* (100) ScMgCo4 surface (space group F-43m), outermost layer Mg, subsurface 2 Co and, on the other side, outermost layer 2 Co, subsurface Sc: r²SCAN mean surface excess energy per unit area 2.13 J/m^2, azimuthally averaged mean surface stress (tensile > 0) 2.0 N/m
* amorphous Bi0.66Pb0.34O1.33: r²SCAN+rVV10 (remark: a learned potential made the glass; the cells have voids) harmonic specific heat at 100 K 0.129 J/(g K), harmonic specific heat at 150 K 0.164 J/(g K), harmonic specific heat at 200 K 0.189 J/(g K), harmonic specific heat at 250 K 0.206 J/(g K), harmonic specific heat at 300 K 0.217 J/(g K), harmonic specific heat at 400 K 0.231 J/(g K)